| compound | symmetry | functional | result |
|---|---|---|---|
| Cd2PaNpO8 | Cmmm | r2SCAN meta-GGA | energy above the ground-state hull 56 meV atom⁻¹; crystal binding energy relative to isolated atoms 5.51 eV/atom; calculated density 7.89 g cm⁻³; DFT+SOC formation energy -2.575 eV/atom |
| tetragonal CsKMg2As2 | P4mm | r2SCAN+rVV10 | energy above the ground-state hull 16 meV atom⁻¹; crystal binding energy relative to isolated atoms 2.75 eV/atom; calculated density 3.56 g cm⁻³ |